double perovskite Ba2CoWO6 was studied in PBEsol (remark: other calculations of this phase find no net moment), where its total magnetic moment equals 3.0 μB/formula unit.
CrSe (P63/mmc) was studied in LDA, where its total magnetic moment equals 2.63 μB/formula unit.
Within PBEsol, IrNi3Ti6Al2 (No. 156) is found to have a total magnetic moment of 0.38 μB/formula unit.
Within r2SCAN, wurtzite BeTe (No. 186) is found to have a total magnetic moment of 0.00 μB/formula unit.